{"formula": "orthorhombic LiAlS2 (lithium aluminum disulfide)", "sg": "Pna21", "xc": "r2SCAN", "unit-cell volume [Å³]": 317.9, "number of formula units Z": 4, "volume per atom [Å³]": 19.87}